Formula & Symmetry & Theory & Theoretical bandgap [eV] \\
\hline
SnPb$_2$STe$_2$ & No. 139 & hybrid DFT (HSE06) & 0.56 \\
C$_{13}$H$_{11}$ClN$_2$OPt & No. 2 & r2SCAN+rVV10 & 1.06 \\
AlCoNbLi & No. 131 & DFT (PBEsol) & 0.00 \\
AgCd$_2$Nb & No. 123 & DFT (r2SCAN) & 0.00 \\